Computed values

With HSE, we obtain for monoclinic Si3Sn in C2/m a cell volume V (16 atoms) of 373.6 Å³. With GGA-PBEsol, we obtain for hexagonal BaGeSi in P-6m2 a volume of the unit cell (Z = 1) of 77.29 Å³. Calculations on triclinic Rb2AsTe3 in P-1 with r2SCAN+rVV10 yield a unit-cell volume of 465.6 Å³, a number of formula units Z of 2 and a volume per atom of 38.80 Å³. Calculations on W4SeTe7 in P3m1 with rev-vdW-DF2 yield a cell volume (12 atoms) of 297.8 Å³ and a volume per atom of 24.82 Å³. With vdW-DF-cx, we obtain for rock-salt HfC in Fm-3m a cell volume (Z = 4) of 99.08 Å³ and a volume per atom of 12.39 Å³. With SOGGA, we obtain for Mn6BSi2 in P-62m a volume of the unit cell of 93.03 Å³ and a number of atoms in the cell of 9. With PET-MAD-S 1.6 (machine-learned potential), we obtain for monoclinic Be2ZnS3 in Cc a volume of the unit cell of 384.3 Å³ and a number of atoms in the cell of 24. Calculations on rhombohedral ZrHfAl4C5 in R3m with PET-OMat-S (machine-learned potential) yield a conventional cell volume (hexagonal axes, Z = 3) of 396.6 Å³. Calculations on hexagonal CrSi2 with GGA-PBEsol yield a unit cell volume (9 atoms) of 104.9 Å³. Calculations on monoclinic AgCd3Sc8 in C2/m with MACE-MPA-0 (machine-learned potential) yield a unit cell volume (24 atoms) of 556.7 Å³ and a volume per atom of 23.19 Å³. Calculations on Tl4NiPtBr8 in I4/mmm with r²SCAN yield a unit cell volume of 964.1 Å³ and a number of atoms in the cell of 28. Calculations on tetragonal Be6As3P in P4_2/nmc with r2SCAN+rVV10 yield a conventional cell volume of 572.8 Å³, a number of formula units Z of 4 and a volume per atom of 14.32 Å³. With HSE, we obtain for tetragonal BiSr2LiO in P4/mmm a conventional cell volume (Z = 1) of 119.9 Å³. With r²SCAN, we obtain for cubic TlPdZrLi in P-43m a cell volume V of 286.6 Å³, a number of atoms in the cell of 16 and a volume per atom of 17.92 Å³. With r²SCAN, we obtain for orthorhombic CuAg3Cl4 in Pmn2_1 a unit cell volume of 372.3 Å³ and a number of atoms in the cell of 16. With GGA-PBEsol, we obtain for hexagonal MoP a volume of the unit cell (Z = 1) of 28.26 Å³ and a volume per atom of 14.13 Å³.